{"formula": "Zr2MoAu", "sg": "Fm-3m", "xc": "DFT (PBEsol)", "E_form [eV atom⁻¹]": -0.28}
{"formula": "Ag2CuAsTe4", "sg": "I-42m", "xc": "r2SCAN+rVV10", "E_form [eV atom⁻¹]": 0.03}
{"formula": "FeSiO3", "sg": "Pbca", "xc": "RPBE", "E_form [eV atom⁻¹]": -1.89, "expt.": "formation enthalpy -1194.4 kJ/mol (ferrosilite, 298.15 K)"}
{"formula": "ZrTiTa2Si2", "sg": "P4mm", "xc": "vdW-DF-cx", "remark": "doubtful: it includes the strain energy of another functional's geometry", "E_form [eV atom⁻¹]": -0.62}
{"formula": "CoNiAl3", "sg": "P-4c2", "xc": "r2SCAN meta-GGA", "E_form [eV atom⁻¹]": -0.33}
{"formula": "KGaPH", "sg": "P3m1", "xc": "r2SCAN meta-GGA", "E_form [eV atom⁻¹]": -0.50}
{"formula": "LiInO2 (lithium indate)", "sg": "R3m", "xc": "TM", "E_form [eV atom⁻¹]": -1.76}
{"formula": "Cs2MnSnO4", "sg": "I-4", "xc": "r2SCAN+U", "E_form [eV atom⁻¹]": -1.83}
{"formula": "CsAlSe2", "sg": "C2/c", "xc": "r2SCAN+rVV10", "E_form [eV atom⁻¹]": -1.39}
{"formula": "Ni3In4Sn", "sg": "P4mm", "xc": "optB88-vdW", "E_form [eV atom⁻¹]": 0.02}
{"formula": "FeTl12", "sg": "Im-3", "xc": "r2SCAN meta-GGA", "E_form [eV atom⁻¹]": 0.19}
{"formula": "Sr2RhCoSi2", "sg": "P-4m2", "xc": "TM", "remark": "doubtful: it includes the strain energy of another functional's geometry", "E_form [eV atom⁻¹]": -0.61}
{"formula": "α-copper(II) molybdate", "xc": "r2SCAN meta-GGA", "E_form [eV atom⁻¹]": -1.64}
{"formula": "CaxSr1−xMoO4 (x = 0.1)", "sg": "I4_1/a", "case": "random-alloy phase", "xc": "r2SCAN meta-GGA", "E_form [eV atom⁻¹]": -2.77}
{"formula": "La2MgPd3As4", "sg": "P-4m2", "xc": "r2SCAN meta-GGA", "E_form [eV atom⁻¹]": -1.01}
{"formula": "Cu2InAlSSe3", "sg": "P1", "xc": "r2SCAN meta-GGA", "E_form [eV atom⁻¹]": -0.69}
{"formula": "Ca2Zn2Ga", "sg": "C2/m", "xc": "r2SCAN meta-GGA", "E_form [eV atom⁻¹]": -0.39}
{"formula": "CsMgMnCl6", "sg": "C2", "xc": "r2SCAN+U+rVV10", "E_form [eV atom⁻¹]": -1.79}
{"formula": "BiClF2", "sg": "Cmcm", "xc": "r2SCAN+rVV10", "E_form [eV atom⁻¹]": -2.18}
{"formula": "Hf2Pd2GaBi", "sg": "P-4m2", "xc": "DFT (PBEsol)", "E_form [eV atom⁻¹]": -0.56}
{"formula": "Cs2PbCl2At2", "sg": "I4/mmm", "xc": "r2SCAN meta-GGA", "E_form [eV atom⁻¹]": -1.69}
{"formula": "HfV3Mg2C2", "sg": "P3m1", "xc": "DFT (PBEsol)", "E_form [eV atom⁻¹]": -0.30}
{"formula": "WN2 (tungsten dinitride)", "sg": "R-3m", "xc": "PET-OMat-S (machine-learned potential)", "E_form [eV atom⁻¹]": 0.23}
{"formula": "AuInMoS4", "sg": "P-3", "xc": "r2SCAN+rVV10", "E_form [eV atom⁻¹]": -0.62}
{"formula": "Ba2Zn2SiSn", "sg": "P-6m2", "xc": "MACE-MPA-0 (machine-learned potential)", "E_form [eV atom⁻¹]": -0.42}
{"formula": "Cd3BeSe4", "sg": "P-43m", "xc": "r2SCAN+rVV10", "E_form [eV atom⁻¹]": -0.74}
{"formula": "MgAgI3", "sg": "R-3", "xc": "DFT (PBEsol)", "E_form [eV atom⁻¹]": -0.89}
{"formula": "CaCuP2O7", "sg": "P2_1/c", "xc": "DFT (PBEsol)", "E_form [eV atom⁻¹]": -2.25}
{"formula": "Ti2Cr2C3", "sg": "R3m", "xc": "DFT (PBEsol)", "E_form [eV atom⁻¹]": -0.38}
{"formula": "TaPtS3Se", "sg": "P3m1", "xc": "rVV10", "E_form [eV atom⁻¹]": -0.69}
{"formula": "Al7NSb6", "sg": "I-4m2", "xc": "r2SCAN meta-GGA", "E_form [eV atom⁻¹]": -0.18}
{"formula": "Y5As4Te", "sg": "Immm", "xc": "r2SCAN+rVV10", "E_form [eV atom⁻¹]": -1.81}